B₆CaO₁₈SnSr₆ in R-3 / r²SCAN / vibrational entropy (50 K) 45 J/(mol K) / vibrational entropy (100 K) 166 J/(mol K) / vibrational entropy (200 K) 410 J/(mol K) / vibrational entropy (298 K) 608 J/(mol K) / vibrational entropy (600 K) 1043 J/(mol K) / vibrational entropy (1000 K) 1411 J/(mol K)
CuTaNbS4 in P3m1 / r2SCAN+rVV10 / energy above hull 32 meV/atom / cohesive energy 5.60 eV/atom / states at Fermi level 0.32 per eV per atom / unenhanced Sommerfeld coefficient 5.32 mJ/(mol K²) / density 6.25 g/cm³ / formation energy with spin-orbit coupling -1.091 eV/atom
B₈V₃Zr in P6/mmm / PBEsol+DMFT / electronic heat capacity coefficient γ 11.26 mJ/(mol K²)
MgSnTeO6 in P-31c / r²SCAN / isochoric heat capacity (50 K) 18.0 J/(mol K) / isochoric heat capacity (100 K) 55.8 J/(mol K) / isochoric heat capacity (200 K) 121.5 J/(mol K) / isochoric heat capacity (298 K) 162.0 J/(mol K) / isochoric heat capacity (600 K) 205.2 J/(mol K) / isochoric heat capacity (1000 K) 216.9 J/(mol K)
CV₂ in P-3m1, shear strain of +3.6% between the [0001] and [1-100] directions / PBEsol+DMFT / electronic heat capacity coefficient γ 4.392 mJ/(mol K²); vs expt.: unstrained VC0.5 (alloy, orthorhombic, Pbcn): Sommerfeld coefficient = 2.27 mJ/(mol K²)
Ag₂Y in Imma / r²SCAN / energy above hull 45 meV/atom / cohesive energy 3.56 eV/atom / states at Fermi level 0.66 per eV per atom / unenhanced Sommerfeld coefficient 4.62 mJ/(mol K²) / density 7.69 g/cm³
(10-10)-oriented As₂MnY₆ surface in P-62m, thickness t = 20.2 Å / PBEsol+DMFT / electronic heat capacity coefficient γ 32.598 mJ/(mol K²)
2H-NbSe₂ / r2SCAN+rVV10 / isochoric heat capacity (50 K) 18.3 J/(mol K) / isochoric heat capacity (100 K) 45.0 J/(mol K) / isochoric heat capacity (200 K) 64.8 J/(mol K) / isochoric heat capacity (298 K) 69.9 J/(mol K) / isochoric heat capacity (600 K) 73.5 J/(mol K) / isochoric heat capacity (1000 K) 74.4 J/(mol K); vs expt.: heat capacity = 73.52 J/(mol K) (298.15 K)
(010)-oriented C₄CrHfTi₂ surface in C2/m, thickness t = 4.6 Å / PBEsol+DMFT / electronic heat capacity coefficient γ 13.288 mJ/(mol K²)
RhTeY in F-43m / r²SCAN / vibrational entropy (50 K) 11.4 J/(mol K) / vibrational entropy (100 K) 40.2 J/(mol K) / vibrational entropy (200 K) 83.7 J/(mol K) / vibrational entropy (298 K) 111.9 J/(mol K) / vibrational entropy (600 K) 163.2 J/(mol K) / vibrational entropy (1000 K) 201.0 J/(mol K)
Zr3Co3Zn2Hg in Amm2 / PBEsol+DMFT / electronic heat capacity coefficient γ 22.167 mJ/(mol K²)
Ru₅TaZr₄ in P4/mmm / r²SCAN / energy above hull 19 meV/atom / cohesive energy 6.86 eV/atom / states at Fermi level 0.45 per eV per atom / unenhanced Sommerfeld coefficient 10.5 mJ/(mol K²) / density 10.29 g/cm³ / formation energy with spin-orbit coupling -0.645 eV/atom
Ba3Ag2Zn2Sb4 in P-3m1 / r2SCAN+rVV10 / energy above hull 38 meV/atom / cohesive energy 3.28 eV/atom / states at Fermi level 0.05 per eV per atom / unenhanced Sommerfeld coefficient 1.2 mJ/(mol K²) / density 6.21 g/cm³ / formation energy with spin-orbit coupling -0.771 eV/atom
Nb₃Ta₂Zr in P4/mmm / r²SCAN / energy above hull 58 meV/atom / cohesive energy 6.76 eV/atom / states at Fermi level 1.54 per eV per atom / unenhanced Sommerfeld coefficient 21.84 mJ/(mol K²) / density 10.76 g/cm³ / formation energy with spin-orbit coupling 0.051 eV/atom
Ba₂GeOZn in P2₁/m / r2SCAN+rVV10 / isochoric heat capacity (50 K) 53.0 J/(mol K) / isochoric heat capacity (100 K) 90.0 J/(mol K) / isochoric heat capacity (200 K) 112.5 J/(mol K) / isochoric heat capacity (298 K) 118.5 J/(mol K) / isochoric heat capacity (600 K) 123.0 J/(mol K) / isochoric heat capacity (1000 K) 124.0 J/(mol K)
Ca₄IrMg in C2/c / r²SCAN / energy above hull 37 meV/atom / cohesive energy 3.08 eV/atom / states at Fermi level 0.61 per eV per atom / unenhanced Sommerfeld coefficient 8.64 mJ/(mol K²) / density 3.33 g/cm³ / formation energy with spin-orbit coupling -0.209 eV/atom
FePdSb₄ in P2/m / r²SCAN / energy above hull 35 meV/atom / cohesive energy 3.30 eV/atom / states at Fermi level 0.22 per eV per atom / unenhanced Sommerfeld coefficient 3.06 mJ/(mol K²) / density 8.15 g/cm³ / formation energy with spin-orbit coupling -0.140 eV/atom
RuZn₅ in Immm, element: Zn / r2SCAN, harmonic / ratio of the lowest phonon gap's upper edge to its lower (1 if there is no gap) by r2SCAN 1 / zero-point energy by r2SCAN 28.2 meV per atom / vibrational entropy at 298 K by r2SCAN 213.0 J/(mol K) / mean frequency of Zn's vibrations by r2SCAN 153 cm⁻¹ / mean force constant of Zn by r2SCAN 105 N/m / root-mean-square displacement of Zn along one axis at 0 K by r2SCAN 0.0456 Å
Al₄Pt in I4/mmm / PET-OMAD-S (machine-learned potential) / entropy at 298.15 K 148.40 J/(mol K)
Co₆FeZr₂ in C2/m / r²SCAN / energy above hull 73 meV/atom / cohesive energy 5.09 eV/atom / states at Fermi level 0.80 per eV per atom / unenhanced Sommerfeld coefficient 17.10 mJ/(mol K²) / density 8.26 g/cm³
GeNi₄P₂Sr in P4/mmm / r²SCAN / energy above hull 78 meV/atom / cohesive energy 4.49 eV/atom / states at Fermi level 0.66 per eV per atom / unenhanced Sommerfeld coefficient 12.32 mJ/(mol K²) / density 6.10 g/cm³
SrRhGa3 in P63/mmc / r²SCAN / energy above hull 120 meV/atom / cohesive energy 3.69 eV/atom / states at Fermi level 0.58 per eV per atom / unenhanced Sommerfeld coefficient 6.85 mJ/(mol K²) / density 6.65 g/cm³
Al₁₇Mg₂ in R-3m / r²SCAN / isochoric heat capacity (50 K) 101 J/(mol K) / isochoric heat capacity (100 K) 253 J/(mol K) / isochoric heat capacity (200 K) 388 J/(mol K) / isochoric heat capacity (298 K) 431 J/(mol K) / isochoric heat capacity (600 K) 462 J/(mol K) / isochoric heat capacity (1000 K) 469 J/(mol K)
Hf3AlC in Cmcm / r²SCAN / energy above hull 0.0 meV/atom / cohesive energy 6.74 eV/atom / states at Fermi level 0.48 per eV per atom / unenhanced Sommerfeld coefficient 5.70 mJ/(mol K²) / density 11.03 g/cm³ / formation energy with spin-orbit coupling -0.686 eV/atom